Computed values

We ran PBEsol+DMFT on orthorhombic intermetallic MoPt2 in No. 71 and found that its γ is 4.701 mJ/(mol K²).

When orthorhombic C1 Ge2 Nb4 in No. 55 is calculated with r2SCAN meta-GGA, the distance to the convex hull is 106 meV/atom, the cohesion energy is 6.39 eV atom⁻¹, the N(E_F) is 0.44 per eV per atom, the bare Sommerfeld coefficient is 7.35 mJ/(mol K²) and the mass per unit volume is 7.87 g/cc.

We ran PBEsol+DMFT on tetragonal V2Si (vanadium silicide) in No. 139 and found that its γ is 5.160 mJ/(mol K²).

We ran r2SCAN meta-GGA on monoclinic intermetallic Mg2Ru3Ga5 in No. 15 and found that its distance to the convex hull is 79 meV/atom, its cohesion energy is 3.94 eV atom⁻¹, its N(E_F) is 0.37 per eV per atom, its bare Sommerfeld coefficient is 8.7 mJ/(mol K²) and its mass per unit volume is 7.54 g/cc.